1. orthorhombic Ti2Pt3 (Cmcm): Eliashberg theory (on r2SCAN's linear response, with PBEsol's spin-orbit correction) product of λ and the phonons' mean square energy in r2SCAN, with any correction for spin-orbit coupling 113 meV², logarithmic mean energy of the phonons that couple in r2SCAN, with any correction for spin-orbit coupling 10.6 meV